Simulation summary

When chalcopyrite MgSnSb2 is calculated with r²SCAN+rVV10, the bandgap pressure coefficient αP is 113 meV/GPa, the computed dE_g/d ln V is -4.78 eV, the computed volume deformation potential of the minimum direct band gap is -4.78 eV and the B is 42.2 GPa.

When a (001) film of CoPt (about 7 Å thick, with Ni for the outermost Pt) is calculated with r²SCAN+SOC, the total magnetic moment per atom is 1.33 μB per atom.

We ran r²SCAN+U on rubidium lanthanum plutonium oxide (Rb2La2PuO6) (#12) and found that its magnetisation μ0M is 0.20 T.

We ran r²SCAN+rVV10 on the W(100)–single-layer WS2 interface and found that its rigid work of separation is 1.929 J m-2, its vertical separation dz at the interface is 2.302 Å, its contact work function is 4.205 eV and its change in vacuum level upon adsorption of the 2D material is 0.334 eV.

When F on Se's site in Zr2N2Se (P63/mmc) (in the growth that favours it most) is calculated with r²SCAN with HSE06 band edges, the E_form at the VBM (q = +1) is -0.33 eV and the E_form at the VBM (q = 0) is 0.81 eV.

We ran r2SCAN on SrPt2GeSi (#129) and found that its DOS at EF with SOC is 0.44 per eV per atom.

When BGSe (BaGa4Se7) (#31) is calculated with r²SCAN+rVV10, the zz component of the Ba electric-field-gradient tensor in its principal axis system is 2.76 ×10²¹ V/m², the electric field gradient asymmetry η at the barium nucleus is 0.43, the magnitude of CQ(Ba) is 15.7 MHz and the highest Ba NQR frequency is 8.11 MHz.

When the Nb_Hf^{0} defect in hafnium titanium niobium silicide (Hf2TiNbSi8) (#21) (36-atom cell, from the pure elements) is calculated with PBEsol, the formation enthalpy is -0.16 eV.

When potassium praseodymium bismuth sulfide (K2PrBiS4) (#10) is calculated with r²SCAN+rVV10 (remark: 4f levels left out), the computed minimum direct band gap is 2.53 eV.

We ran HSE06 on the Sc_Hf-Sc_Hf complex in monoclinic hafnium(IV) oxide and found that its binding energy of the complex for Sc_Hf^{0} + Sc_Hf^{0} -> (Sc_Hf-Sc_Hf)^{0} (isolated defects minus complex) is 1.21 eV and its binding energy of the complex for Sc_Hf^{-1} + Sc_Hf^{-1} -> (Sc_Hf-Sc_Hf)^{-2} (isolated defects minus complex) is -0.18 eV.

We ran r2SCAN on lanthanum gold oxide (La3AuO6) (#10) and found that its bulk modulus is 123 GPa.

We ran r²SCAN+rVV10 shifted to the HSE06 gap on HgCd2SeS2 (#36) and found that its long-wavelength refractive index is 2.53, its electronic contribution to the dielectric constant is 6.38, its index of refraction at 589 nm is 2.68, its optical birefringence (λ → ∞) is 0.011, its 589 nm birefringence is 0.065 and its direct absorption edge (α = 1 μm⁻¹) is 1.43 eV.

When P21/c Ca3WO6(010) on I-42d ZnSiAs2(110) is calculated with r²SCAN+rVV10 with HSE06 band edges, the valence band discontinuity ΔEv (positive if higher in Ca3WO6) is -3.76 eV and the conduction band discontinuity ΔEc (positive if higher in Ca3WO6) is -0.84 eV.

When titanium niobium carbide (TiNbC2) (#123) is calculated with r2SCAN, the ħω_p is 6.1 eV, the vF,rms is 0.71 ×10⁶ m/s, the D(EF) including both spins is 0.30 per eV per atom, the electron-phonon coupling strength is 0.57, the transport electron-phonon coupling constant is 0.72 and the energy below which phonons contribute 50% of the transport coupling constant λtr is 30 meV.

When the Ti-Fe-Rh compound Ti6Fe5Rh (#65) is calculated with r2SCAN, the total magnetic moment per atom is 0.10 μB per atom.

We ran TASK on the Pd-In compound Pd2In3 (#164) (+2% uniaxial strain along [11-20]) and found that its computed energy band gap is 0.00 eV.

When Zn2Si2As3P (#5) is calculated with HSE06, the computed minimum direct band gap is 1.79 eV and the computed band-gap energy (incl. SOC) is 1.74 eV.

When calcium scandium hafnium oxide (Ca2Sc3HfO8) (#31) is calculated with r2SCAN, the calculated density is 5.21 g/cm³, the decomposition energy (negative if stable) is 64 meV per atom, the cohesion energy is 6.80 eV per atom and the N(EF) is 0.20 per eV per atom.

When strontium indium aluminum telluride (SrInAlTe4) (#125) is calculated with r²SCAN+rVV10, the elastic stiffness constant C11 is 41.1 GPa, the elastic stiffness constant C12 is 18.7 GPa, the elastic stiffness constant C13 is 14.3 GPa, the elastic stiffness constant C33 is 67.8 GPa, the elastic stiffness constant C44 is 14.6 GPa and the elastic stiffness constant C66 is 17.5 GPa.

We ran r2SCAN on SrPdSn3 (I4mm) and found that its absorptive part of the interband relative permittivity at 3 eV is 15 and its absorptive part of the interband relative permittivity at 5 eV is 6.0.

We ran TASK on beta-GaS (P63/mmc) and found that its computed Eg^dir − Eg (TASK) is 0.46 eV.

When the V_O defect in titanite-type CaAlSiO4F (site 8f at 0.2 0.43 0.91) is calculated with r²SCAN with HSE06 band edges (remark: further charges may be stable), the (+2/0) charge transition level above the VBM is 3.88 eV and the (+2/0) charge transition level below the CBM is 3.38 eV.

When cesium calcium hydride (Cs2CaH4) (#139) is calculated with GW (G₀W₀@r²SCAN), the computed minimum direct band gap is 5.62 eV, the Z(VBM) is 0.78, the Z(CBM) is 0.83, the computed band-gap energy (incl. SOC) is 5.60 eV and the computed lowest direct bandgap including spin-orbit interaction is 5.62 eV.

When the Mg-Pd-Zn compound Mg2Pd8Zn (#123) is calculated with r2SCAN, the magnitude of CQ(Zn) is 4.99 MHz and the highest Zn NQR frequency is 1.50 MHz.